Simulation summary

SevenNet-0 (machine-learned potential) predicts that a cadmium substitutional on aluminum (Cd_Al) (site 2 of 4) in intermetallic ScHf3Al8 (space group Cm, No. 8) (1-in-24 replacement) has a substitution energy of 0.91 eV.

r2SCAN+rVV10 with HSE06 band edges predicts that the hexagonal Hf (10-10)/brownmillerite Ca2Al2O5 (110) contact (remark: this method failed a lab check: a barrier's change between two metals on one substrate) has an electron barrier of 1.81 eV and a hole barrier of 3.48 eV.

r2SCAN gives intermetallic Ta6NiSn2 (space group P-62m, No. 189) a colour CIELAB (L*) of 78, a colour CIELAB (a*) of -2, a colour CIELAB (b*) of 2 and a colour CIELAB (C*) of 3.

r2SCAN+SOC predicts that intermetallic V4Mn3Ga (space group Pmmm, No. 47) has a spin magnetisation of 0.11 T.